DFT results

compound; space group; case; theory; remark; result
ZnInAsTe; R3m; -; the study of doping limits (r2SCAN+rVV10, against HSE06's band edges); -; n-type doping limit (E_CBM − E_F) -0.103 eV
Hf2CrSi2 (hafnium chromium silicide); C2/m; -; r2SCAN meta-GGA; -; atomic volume 16.4 Å³ per atom
Sr4Al6CrO16 (strontium aluminum chromium oxide); I-4m2; mobile electrons; HSE06 + spin-orbit coupling; The electrons are so heavy that they may hop rather than move in bands, which the calculation assumes; "max. power factor/τ (T = 300 K) 3.3 ×10¹⁰ W/(m K² s); max. power factor/τ (T = 600 K) 2.6 ×10¹⁰ W/(m K² s); max. power factor/τ (T = 900 K) 2.0 ×10¹⁰ W/(m K² s)"
Ba2Ge (barium germanide); Pnma; Y dopant on a Ba site, site 4c at 0.15 0.25 0.58, in the growth that favours it most; r2SCAN with HSE06 band edges; further charges may be stable; formation energy with the Fermi level at midgap 0.00 eV
Rh5Ga2Al intermetallic; Pbam; -; r2SCAN meta-GGA; -; "real relative permittivity (n² − k²) at 633 nm -3.1; imaginary part of the relative permittivity at 633 nm 29"
TaMo3 intermetallic; Imma; -; r2SCAN meta-GGA; -; ρλ product along the least favorable axis 13.9 ×10⁻¹⁶ Ω m²
NiRhSi (nickel rhodium silicide); P4/nmm; -; r2SCAN meta-GGA; -; "interband ε_2 at 3 eV 14; interband ε_2 at 5 eV 8.1"
Sc2InN; R-3m; +2% uniaxial strain along [0001]; r2SCAN meta-GGA; -; avg. transverse strain ε_T -0.321 %
NiAuPd3Al intermetallic; P-6m2; on the lattice of NiAuPd3In; PBEsol+DMFT; -; "maximum long-time d-shell magnetic moment in the paramagnetic phase 0.362 Bohr magnetons; largest equal-time local magnetic moment of any d shell 1.018 Bohr magnetons"
CaMgRh2N2 (calcium magnesium rhodium nitride); P4/mmm; -; r2SCAN meta-GGA; -; atomic volume 14.3 Å³ per atom
Sr23BeHf4O32 (strontium beryllium hafnium oxide); Cm; -; DFT (PBEsol); -; K_0 87 GPa
amorphous As30Ge18Te52; -; -; r2SCAN+rVV10; "a learned potential made the glass; this method failed its lab check; its conductivities tend to be low"; "thermal conductivity at room temperature from Allen-Feldman theory 0.128 W/(m·K); thermal diffusivity (300 K) 0.104 mm²/s"
Ti2CoNi9 intermetallic; P4/mmm; -; r2SCAN meta-GGA; -; "bare conduction-electron plasma energy E_p 2.61 eV; smallest eigenvalue of the unscreened plasma frequency tensor 2.13 eV; lowest bulk plasmon energy 11.80 eV; plasmonic FOM (−Re ε/Im ε) at 633 nm 0.14; solar absorptance of an opaque sample 34 %; visible transmittance T_vis at a film thickness of 10 nm 12 %"
B-type terbium(III) oxide; -; -; r2SCAN meta-GGA; -; "B/G 2.29; v_l 5.34 km s⁻¹; speed of sound (transverse waves) 2.80 km s⁻¹; average elastic wave velocity v_m 3.14 km s⁻¹; Debye characteristic temperature 388 K; minimum lattice thermal conductivity 1.1 W/(m·K)"
Sr2YScSe4 (strontium yttrium scandium selenide); P2/m; -; r2SCAN+rVV10; -; K_0 65 GPa
CaY2SnO6; R-3; -; r2SCAN meta-GGA; -; "V_zz at the Ca nucleus 2.56 ×10²¹ V/m²; η of the EFG at Ca 0.00; Ca quadrupolar coupling magnitude 2.52 MHz; highest-frequency Ca NQR line 0.541 MHz; V_zz at the Y nucleus 13.5 ×10²¹ V/m²; η of the EFG at Y 0.00"
cubic magnesium germanide; -; (111) facet; HSE06, as a correction to r2SCAN+rVV10; -; "surface ionisation potential at the HSE06 level 3.31 eV; surface electron affinity χ calculated with HSE06 2.80 eV"
Zn4V2O9; P21; V on Zn's site, site 2a at 0.28 0.7 0.39; DD-RSH-CAM; -; "transition level ε(+2/+1) measured from the VBM 2.70 eV; transition level ε(+2/+1) measured down from the CBM 2.95 eV"
Ag2BaGeSeS3; Cm; -; r2SCAN+rVV10; -; "hydrostatic pressure coefficient of the energy gap -12.5 meV/GPa; theoretical dE_g/d ln V 0.60 eV; theoretical V(∂E_g^dir/∂V) 3.11 eV; bulk modulus under hydrostatic loading 48.3 GPa"
Al0.8Zr0.2O1.6 on top of 4H-SiC; -; -; r2SCAN with hybrid band edges; "a learned potential made the glass; this method failed a lab check: barrier for electrons"; electron barrier height 1.23 eV
ZrOTe; P4/nmm; -; mTASK; -; hole effective mass m_h* harmonically averaged over directions 0.421 m_0
HgIn4P4S; R3m; -; r2SCAN + spin-orbit coupling; The undoped crystal's own electrons and holes change the coefficient by 10 μV/K or more up to 10¹⁸ per cm³ at 900 K, and the second set's often at heavier doping and lower temperature too. Those values hang on the gap, and on giving electrons and holes the same relaxation time. r2SCAN usually makes a gap too narrow. HSE06 gives these bands a gap of 1.16 eV; "undoped Seebeck coefficient α at 600 K (scattering rate ∝ DOS) -627 μV/K; undoped Seebeck coefficient α at 900 K (scattering rate ∝ DOS) -408 μV/K"
C6H10N18O4; P2_1/c; -; r2SCAN+rVV10 shifted to the HSE06 gap; -; "index of refraction at 7° to the a-axis for a wavelength of 589 nm 1.78; n (E ∥ b, λ = 589 nm) 1.98; refractive index approximately perpendicular to (001) at a wavelength of 589 nm 2.00"
SrCa3Pt intermetallic; Pm-3m; -; BEEF-vdW; -; lowest zone-center optical phonon frequency (negative if imaginary) 43.02 1/cm